Simulation summary

Formula, Space group, Method, Result
scheelite-type europium(II) molybdate, -, r2SCAN, number of electrons in occupied 5d states per Eu atom 0.8; occupied Eu 5d band centre relative to EF -6.27 eV; number of electrons in occupied 4f states per Eu atom 6.7; occupied Eu 4f band centre relative to EF -0.21 eV; number of electrons in occupied 4d states per Mo atom 3.5; occupied Mo 4d band centre relative to EF -7.21 eV
NdCrOS₂, "C2/m, monoclinic", r2SCAN, number of electrons in occupied 5d states per Nd atom 1.4; centre of gravity of the occupied Nd 5d states with respect to the top of the valence band -3.80 eV; number of electrons in occupied 3d states per Cr atom 4.4; centre of gravity of the occupied Cr 3d states with respect to the top of the valence band -2.49 eV; number of electrons in occupied 2p states per O atom 4.9; centre of gravity of the occupied O 2p states with respect to the top of the valence band -3.91 eV
La₄InSnO, "Cmcm, orthorhombic", r2SCAN, number of electrons in occupied 5d states per La atom 1.9; occupied La 5d band centre relative to EF -1.95 eV; number of electrons in occupied 4f states per La atom 0.1; occupied La 4f band centre relative to EF -2.02 eV; number of electrons in occupied 5s states per In atom 1.2; occupied In 5s band centre relative to EF -5.30 eV
LiBiIn₂Cl₆, "P2₁/c, monoclinic", r2SCAN+rVV10, number of electrons in occupied 3p states per Cl atom 5.5; centre of gravity of the occupied Cl 3p states with respect to the top of the valence band -2.60 eV